First-principles data

Pd (space group Fm-3m) / DFT (r2SCAN) / cell volume (4 atoms) 59.74 Å³
Ba2SrFeO6 (space group Fm-3m) / r2SCAN+U / cell volume (40 atoms) 597.6 Å³ / volume per atom 14.94 Å³